First-principles data

Compound  Space group  System  Functional  Remark  Result
LiSi₂N₃  Cmc2₁, #36  -  the Bethe-Salpeter equation (on r2SCAN's bands)  -  BSE binding energy of the lowest singlet exciton 0.759 eV; singlet–triplet exchange splitting of the lowest exciton 233.1 meV; oscillator strength of the first bright exciton along its strongest polarization direction 0.7 per nm³; total oscillator strength density of the lowest-lying bright exciton 0.23 per nm³
Lu₃RhNi₂  P4/mmm, #123  -  DFT (r2SCAN)  -  lowest zone-center optical phonon frequency (negative if imaginary) 58.50 1/cm
Co2FeRhSe6  R3  -  DFT (r2SCAN)  -  Fe atomic magnetic moment μ(Fe) 1.48 μ_B
Au7P10I  P-31m  -  DFT (r2SCAN)  -  E_hull 0.0 meV per atom; cohesive energy of the solid 3.47 eV/atom; calculated density 8.03 g/cm3; energy of formation including the spin-orbit interaction -0.191 eV/atom
Co2(CO3)Cl2  P21/m  -  r2SCAN+U+rVV10  -  shortest C–O bond length 1.29 Å; shortest Co–O bond length 2.05 Å; shortest Co–Cl bond length 2.17 Å
Ba₂As₂S₅(100) surface  Pca2₁, #29  outermost layer S (out of AsS), subsurface As (out of AsS), S, S, Ba₂S, As₂S, S, Ba₂S, S, S, AsS, AsS, S, S, Ba₂S, S, As₂S, Ba₂S, S, S, AsS, AsS and S  r2SCAN+rVV10  -  S surface-atom displacement along the outward normal, referenced to the slab center -0.07 Å
La₄N₂Te₂Se  C2/m, #12  -  r2SCAN + SOC  The undoped crystal's own electrons and holes change the coefficient by 10 μV/K or more up to 10¹⁸ per cm³ at 900 K, and the second set's often at heavier doping and lower temperature too. Those values hang on the gap, and on giving electrons and holes the same relaxation time. r2SCAN usually makes a gap too narrow. HSE06 gives these bands a gap of 1.21 eV  Seebeck coefficient S of the undoped material in its most conductive direction at 600 K -690 μV K⁻¹; Seebeck coefficient S of the undoped material in its most conductive direction at 900 K -440 μV K⁻¹; Seebeck coefficient S of the undoped material at 600 K along the axis of second-highest conductivity 837 μV K⁻¹; Seebeck coefficient S of the undoped material at 900 K along the axis of second-highest conductivity 604 μV K⁻¹; Seebeck coefficient S of the undoped material at 600 K along the principal axis of lowest conductivity 430 μV K⁻¹; Seebeck coefficient S of the undoped material at 900 K along the principal axis of lowest conductivity 350 μV K⁻¹
LaPr₂N₃  Immm, #71  -  DFT (r2SCAN)  4f levels left out  E_hull 4 meV per atom; calculated density 7.10 g/cm3